Computed values

formula	symmetry	functional	vibrational Helmholtz energy A_vib at 50 K [meV per atom]	vibrational Helmholtz energy A_vib at 100 K [meV per atom]	vibrational Helmholtz energy A_vib at 200 K [meV per atom]	vibrational Helmholtz energy A_vib at 298 K [meV per atom]	vibrational Helmholtz energy A_vib at 600 K [meV per atom]	vibrational Helmholtz energy A_vib at 1000 K [meV per atom]
Sr₃BiAlO₆	#14	r²SCAN	55	53	41	20	-80	-271
LaB₂O₄Cl	#2	r²SCAN	98	96	87	71	-9	-164
HfCuGe	#139	r²SCAN	29	25	6	-24	-160	-400
Ca7CuPt2O12	C2	r²SCAN	59	57	47	30	-62	-241
Rb₂Zr(IO₃)₆	#148	r²SCAN	60	57	42	19	-88	-285
RbZn₄As₂P	#123	r²SCAN	24	18	-8	-44	-200	-466
NiPdF6	R-3	r2SCAN+U	58	57	47	29	-64	-244
Sn2MoF8	P-1	r2SCAN+U+rVV10	44	40	23	-3	-124	-343